{"compound": "Ar2LuInF6", "space_group": "Fm-3m", "method": "DFT-r2SCAN", "volume of the conventional unit cell (40 atoms) [Å³]": 620.4}